DFT results

| Formula | Symmetry | Theory | Colour CIELAB (L*) | Colour CIELAB (a*) | Colour CIELAB (b*) | Colour CIELAB (C*) |
|---|---|---|---|---|---|---|
| PtCu5Au6 | Immm | r²SCAN | 83 | 0.00 | 9 | 9 |
| Zr3PdAl3Si2 | P-62m | r²SCAN | 77 | 1 | 4 | 4 |
| SrSi6 | Cmcm | r²SCAN | 73 | 1 | -8 | 8 |
| TlBa5I4 | I4/m | r2SCAN+rVV10 | 59 | -1 | 14 | 14 |
| Yb2MgSi2 | P4/mbm | r²SCAN | 70 | -2 | -3 | 3 |
| Pt8In2Bi | P4/mmm | r²SCAN | 86 | 1 | 3 | 3 |
| Mg3Pt12Bi | P4/mmm | r²SCAN | 84 | 0.00 | 3 | 3 |
| Pd15AgSn4 | P4/mmm | r²SCAN | 85 | -2 | 4 | 4 |
| La3In2Ga | P-3m1 | r²SCAN | 83 | -4 | 3 | 5 |
| Ti5Si2Sb | I4/mcm | r²SCAN | 75 | -1 | 6 | 6 |
| Pd5Sn | Cmme | r²SCAN | 83 | 0.00 | 4 | 4 |
| Mg3Pd3Sn | Cmmm | r²SCAN | 82 | 4 | 22 | 22 |